{"formula": "monoclinic BaYZn4", "sg": "C2/m", "xc": "PET-OMat-S (machine-learned potential)", "unit cell volume (12 atoms) [Å³]": 290.1}
{"formula": "Ce(TeO3)2", "sg": "P21/c", "xc": "r²SCAN", "unit cell volume (36 atoms) [Å³]": 556.9}
{"formula": "orthorhombic Ge3Ru4Si3", "sg": "C222", "xc": "r²SCAN", "unit cell volume [Å³]": 581.1, "number of formula units Z": 4}
{"formula": "tetragonal ordered In0.6Ga0.4N", "sg": "I-4m2", "xc": "optPBE-vdW", "unit cell volume [Å³]": 287.3, "number of atoms in the cell": 20}
{"formula": "monoclinic AlAs3Ga3P", "sg": "Cm", "xc": "PET-MAD-S 1.6 (machine-learned potential)", "unit cell volume [Å³]": 355.1, "number of formula units Z": 2}
{"formula": "rhombohedral strontium disilicide", "sg": "R-3m", "xc": "MACE-MPA-0 (machine-learned potential)", "unit cell volume (hexagonal axes) [Å³]": 221.5, "number of formula units Z": 3}
{"formula": "orthorhombic ordered KHfBr2.5Cl0.5", "sg": "Amm2", "xc": "r²SCAN", "unit cell volume [Å³]": 592.4, "number of atoms in the cell": 20}
{"formula": "tetragonal GaRhSc2", "sg": "P4/mmm", "xc": "r²SCAN", "unit cell volume (4 atoms) [Å³]": 70.64, "volume per atom [Å³]": 17.66}
{"formula": "tetragonal Al4Ir5Mg", "sg": "P4/mmm", "xc": "r²SCAN", "unit cell volume [Å³]": 136.3, "number of formula units Z": 1}
{"formula": "Cs2AgErBr6", "sg": "Fm-3m", "xc": "r²SCAN", "unit cell volume (Z = 4) [Å³]": 1408}
{"formula": "orthorhombic Ga2HfIr4Ti", "sg": "Cmmm", "xc": "PET-OMat-S (machine-learned potential)", "unit cell volume [Å³]": 244.1, "number of formula units Z": 2}
{"formula": "orthorhombic Mo4VW4", "sg": "Fmmm", "xc": "r²SCAN", "unit cell volume (Z = 4) [Å³]": 557.6}
{"formula": "rhombohedral InO2Rb", "sg": "R-3m", "xc": "r²SCAN", "unit cell volume (hexagonal axes, Z = 3) [Å³]": 186.2, "volume per atom [Å³]": 15.52}
{"formula": "cubic AuI6InRb2", "sg": "Fm-3m", "xc": "PET-OMat-S (machine-learned potential)", "unit cell volume (Z = 4) [Å³]": 1687}
{"formula": "tetragonal HoNiSi2Zn", "sg": "I-4m2", "xc": "r²SCAN", "unit cell volume (10 atoms) [Å³]": 154.7, "volume per atom [Å³]": 15.47}
{"formula": "orthorhombic CGe2", "sg": "C2221", "xc": "r²SCAN", "unit cell volume (24 atoms) [Å³]": 343.7}
{"formula": "LaSe2", "sg": "P21/c", "xc": "r²SCAN+rVV10", "unit cell volume [Å³]": 312.1, "number of atoms in the cell": 12, "volume per atom [Å³]": 26.01}
{"formula": "orthorhombic C7Sn", "sg": "Pmm2", "xc": "MACE-MPA-0 (machine-learned potential)", "unit cell volume [Å³]": 60.97, "number of formula units Z": 1}
{"formula": "NaZn13-type BaCu13", "xc": "r²SCAN", "unit cell volume [Å³]": 1562, "number of atoms in the cell": 112}
{"formula": "Pd5Au6Zn", "sg": "Cmmm", "xc": "r²SCAN", "unit cell volume [Å³]": 385.2, "number of atoms in the cell": 24, "volume per atom [Å³]": 16.05}
{"formula": "hexagonal B4MoTi", "sg": "P6/mmm", "xc": "PBEsol", "unit cell volume (Z = 1) [Å³]": 50.76, "volume per atom [Å³]": 8.460}
{"formula": "HgZn7S6Se2", "sg": "Cm", "xc": "Stillinger-Weber (force field)", "unit cell volume [Å³]": 683.1, "number of formula units Z": 2}
{"formula": "cubic cesium borohydride", "sg": "F-43m", "xc": "PBEsol", "unit cell volume [Å³]": 375.0, "number of formula units Z": 4}
{"formula": "In4SSe3Te2", "sg": "R3m", "xc": "r²SCAN+D3(BJ)", "unit cell volume (hexagonal axes) [Å³]": 801.4, "number of formula units Z": 3}